Computed values

band alignment in G0W0 (on r²SCAN's bands) predicts that the (100) surface of Pb2OIF (Cmme) (against: water) (remark: about 0.9 eV more on a face of like energy) has a conduction-band margin for H₂ generation at pH 7 from one-shot GW of -0.18 eV and a min(HER margin, OER margin) at pH = 7 (G0W0, lowest-energy facet) of -0.18 eV.